We ran r2SCAN meta-GGA on K deposited on BP(001) and found that its interface energy is 0.41 J m⁻².
We ran HSE06 hybrid DFT on cubic IrPtGe in No. 216 (remark: doubtful: it includes the strain energy of another functional's geometry) and found that its enthalpy of formation is -0.42 eV atom⁻¹.
When tetragonal Rb2HfIBr5 in No. 107 (sheared by +2.25% between the [110] and [001] axes) is calculated with DFT (PBEsol), the total energy per atom referenced to zero strain is 0.430 meV atom⁻¹ and the τ is 0.177 GPa.
We ran r2SCAN meta-GGA on rhombohedral Ca3Ag7Ga2 in No. 166 and found that its bulk modulus B0 is 67 GPa.